DFT results

r2SCAN predicts that TlAgAu2F8 (I-4) has a formation enthalpy of -1.39 eV/atom. HSE06 predicts that Ta2TiON4 (Cmcm) has a formation enthalpy of -1.55 eV/atom. optB88-vdW gives Al4RuNi2 (R3m) (remark: doubtful: it includes the strain energy of another functional's geometry) a formation enthalpy of -0.20 eV/atom. PET-OMAD-S (machine-learned potential) predicts that TaTiSi4 (C2/m) has a formation enthalpy of -0.48 eV/atom. r²SCAN+U gives Cu2BiLa3O8 (P4mm) a formation enthalpy of -2.49 eV/atom. r²SCAN+SOC gives RuCu8 (I4/mmm) a formation enthalpy of 0.13 eV/atom. r2SCAN gives Pt2Zr2Ca (I4/mmm) a formation enthalpy of -0.92 eV/atom. r²SCAN+rVV10 gives SnCa2SrN (P4/mmm) a formation enthalpy of -0.92 eV/atom. r2SCAN gives ZrZnCs2Se4 (Fddd) a formation enthalpy of -1.32 eV/atom. r2SCAN gives TiLiKF6 (P312) a formation enthalpy of -3.51 eV/atom. r2SCAN gives Ce2ThO6 (Immm) a formation enthalpy of -3.87 eV/atom. r2SCAN predicts that AlAsO4 (Cmmm) has a formation enthalpy of -2.16 eV/atom. Experiment gives AlAsO4 (P3121) a formation enthalpy of -1431.1 kJ/mol (298.15 K). OFR2 predicts that Al3CuAg2Mo2 (P4mm) (remark: doubtful: it includes the strain energy of another functional's geometry) has a formation enthalpy of 0.10 eV/atom. r²SCAN+rVV10 predicts that Sn4Te3Se (Pm-3m) has a formation enthalpy of -0.30 eV/atom. r2SCAN predicts that Sn2CoSr (Cmcm) has a formation enthalpy of -0.33 eV/atom. r²SCAN+rVV10 gives MgAg2Cs2Br6 (R-3m) a formation enthalpy of -1.33 eV/atom. r2SCAN gives TlZnScF6 (Imma) a formation enthalpy of -3.18 eV/atom. r²SCAN+rVV10 gives BeZnHg2Te4 (I-42m) a formation enthalpy of -0.30 eV/atom. PBEsol predicts that InAlMo2O8 (P-3m1) has a formation enthalpy of -2.08 eV/atom. r²SCAN+U predicts that Mn3F10 (P-1) has a formation enthalpy of -2.56 eV/atom. r2SCAN predicts that Ti3Si2O (C2/m) has a formation enthalpy of -1.05 eV/atom. PBEsol gives AlPS2Se2 (P1) a formation enthalpy of -0.47 eV/atom. r2SCAN gives GaCu3Hf2 (Fmmm) a formation enthalpy of -0.25 eV/atom. r2SCAN predicts that FeYB4 (Pbam) has a formation enthalpy of -0.59 eV/atom.